Simulation summary

monoclinic La8Mg2Al (C2/m, no. 12) by r2SCAN → stiffness coefficient c46 11.4 GPa
hexagonal SrCa2Al6 (P6/mmm, no. 191) by r2SCAN → stiffness coefficient c11 134 GPa, stiffness coefficient c12 24.4 GPa, stiffness coefficient c13 30.7 GPa, stiffness coefficient c33 31.0 GPa, stiffness coefficient c44 43.2 GPa
triclinic Ba2MgV2Si4O14 (P1, no. 1) by r2SCAN+U → stiffness coefficient c11 193 GPa, stiffness coefficient c12 59.1 GPa, stiffness coefficient c13 34.9 GPa, stiffness coefficient c22 182 GPa, stiffness coefficient c23 39.9 GPa, stiffness coefficient c33 114 GPa
monoclinic U2V2O11 (P2_1/c, no. 14) by r2SCAN → stiffness coefficient c46 2.6 GPa